Calculated properties

DFT (PBEsol) predicts that Cd3 S1 Te2 (No. 36) has a volume of the conventional unit cell of 735.6 Å³ and a number of formula units Z of 4.

DFT (PBEsol) predicts that BaSrS2O8 (P-3m1) has a conventional cell volume of 200.8 Å³ and a number of formula units Z of 1.

DFT (PBE) predicts that Bi1 Li6 P1 (No. 187) has a unit-cell volume (Z = 1) of 144.1 Å³.

hybrid DFT (HSE06) predicts that As5 Ta3 (No. 63) (remark: doubtful: this method may have relaxed the cell to another structure than the given one) has a cell volume V of 664.2 Å³ and a number of formula units Z of 4.

DFT (r2SCAN) gives La1 Mg2 N4 Ta1 (No. 121) a unit-cell volume of 223.5 Å³, a number of atoms in the cell of 16 and a volume per atom of 13.97 Å³.

DFT (LDA) gives niningerite (MgS) a cell volume (Z = 4) of 138.0 Å³.

DFT (LDA) predicts that Ga3AlBP5 (R3m) has a unit-cell volume (hexagonal axes) of 543.2 Å³, a number of formula units Z of 3 and a volume per atom of 18.11 Å³.

DFT (r2SCAN) gives Cu1 Ni2 Sc2 (No. 71) a cell volume V of 152.2 Å³ and a number of atoms in the cell of 10.

LAK predicts that RbOs₂O₆ β-pyrochlore has a volume of the conventional unit cell of 1057 Å³ and a number of atoms in the cell of 72.

r2SCAN+U predicts that Ga3 O6 Ti1 (No. 12) has a unit cell volume of 859.2 Å³ and a number of formula units Z of 8.

DFT (PBEsol) gives Fe3 Pd2 (No. 139) a cell volume V (Z = 2) of 127.6 Å³ and a volume per atom of 12.76 Å³.

MACE-MPA-0 (machine-learned potential) predicts that Cr1 F6 Pb1 (No. 225) has a unit cell volume of 663.6 Å³ and a number of formula units Z of 4.

HSE12 predicts that Sr2Fe2OS2F2 (I4/mmm) has a unit cell volume (Z = 2) of 296.1 Å³ and a volume per atom of 16.45 Å³.

MACE-MPA-0 (machine-learned potential) gives MgCuInTe3 (Cm) a conventional cell volume of 388.9 Å³ and a number of atoms in the cell of 12.

r2SCAN+U+rVV10 gives Br5 Mg1 Mn1 Na1 (No. 15) a volume of the conventional unit cell of 926.1 Å³ and a number of atoms in the cell of 32.

DFT (LDA) predicts that As1 Nb1 S1 (No. 71) has a unit cell volume (12 atoms) of 201.1 Å³ and a volume per atom of 16.76 Å³.